Simulation summary

At the r2SCAN level, orthorhombic lanthanum magnesium zinc selenide La2MgZnSe5 (Cmc21) shows an elastic constant (C11) of 128 GPa, an elastic constant (C12) of 41.2 GPa, an elastic constant (C13) of 43.2 GPa, an elastic constant (C22) of 103 GPa, an elastic constant (C23) of 43.9 GPa and an elastic constant (C33) of 101 GPa.
According to HSE06, tetragonal MgPb4SSe4 (I4/m) (at 1.5 GPa) has a lattice constant a of 9.367 Å, a lattice constant c of 6.033 Å, a density of 7.535 g/cm³, a mean distance to the nearest neighbour of 2.798 Å, a shortest distance from Pb to its first shell of neighbours of 2.878 Å and a longest distance from Pb to its first shell of neighbours of 3.202 Å.
At the r2SCAN level, TiCuGe (Pnma) shows an electron phonon coupling lambda of 0.31, a three lowest branches share of lambda of 17 %, a superconducting temperature of 0.00 K, a superconducting temperature anisotropic of 0.00 K, a Sommerfeld coefficient with phonon enhancement of 5.4 mJ/(K² mol of formula units) and a states of both spins at Fermi level of 0.59 per eV per atom.
At the r2SCAN level, tetragonal Li2Zn3GeP4 (I-42m) shows a formation energy of -0.47 eV/atom.
According to r2SCAN, the interface between Mg2Er and AlGaSb2(001) has an interface energy of -0.66 J/m².
At the r²SCAN+rVV10 level, Sr(111) on ZrO2(101) (tetragonal zirconia structure) (remark: this method failed its lab check) shows a work of separation of 0.88 J/m², a work of adhesion (at most twice the metal's surface energy) of 0.86 J/m² and a contact angle of 0 degrees.
According to r²SCAN with HSE06 band edges, Va(Cl) in monoclinic RbZn(HSeO3)2Cl (P2/c) has a zero phonon line (hole capture at charge 0) of 4.18 eV, a relaxation energy (hole capture at charge 0) of 1.92 eV, a mean phonon energy (hole capture at charge 0) of 49 meV, a classical barrier to nonradiative capture (hole capture at charge 0) of 0.67 eV, an emission peak if radiative (hole capture at charge 0) of 2.27 eV and an emission width at 300 K (hole capture at charge 0) of 0.84 eV.
According to r²SCAN+rVV10, orthorhombic ordered Mg0.25Cd0.75Te (Amm2) has a percent change of axes for 1 percent of volume (a) of 0.33, a percent change of axes for 1 percent of volume (b) of 0.34 and a percent change of axes for 1 percent of volume (c) of 0.33.
According to r2SCAN, tetragonal potassium iridium oxide K3IrO4 (I4/mmm) has a volume of 17.6 Å³/atom.
According to MACE-MPA-0 (machine-learned potential), MgZrSiO5 (Cc) has a lowest optical phonon at the zone centre (negative if imaginary) of 102.8 cm⁻¹.
At the r²SCAN+U level, trigonal strontium cobalt ruthenium oxide Sr3CoRu2O9 (P-3m1) shows an energy above hull of 0.0 meV/atom and a density of 6.06 g/cm³.
According to r2SCAN, MnRh2Ir (P4/mmm) has a largest spin moment within a sphere of 3.60 μB.